DFT results

At the r²SCAN with HSE06 band edges level, Cd on S's site in Mg2CdS3 (Fdd2) (site 16b at 0.0 0.25 0.37) (remark: further charges may be stable) shows a number of unpaired electrons (q = +2) of 0.00, a number of unpaired electrons (q = +1) of 1 and a number of unpaired electrons (q = 0) of 0.00.